Simulation summary

crystal & space group & functional & volume of the conventional unit cell (32 atoms) [Å³] \\
\hline
PdRu$_3$Sc$_4$ & #139 & PBEsol & 515.9 \\